Calculated properties

compound & symmetry & functional & remark & result \\
\hline
tetragonal Cu$_{2}$GaAlTe$_{4}$ & I-4 & r2SCAN and r2SCAN+rVV10 & - & largest linear electro-optic coefficient 5.16 pm/V; max. electro-optic FOM (n³r) 163 pm/V; highest n³r normalized by the relative permittivity in the field direction 14.0 pm/V \\
InAl5AsSb5 & P3m1 & HISS & without LO-TO splitting & highest phonon wavenumber at q = 0 (without LO–TO splitting) 373 1/cm \\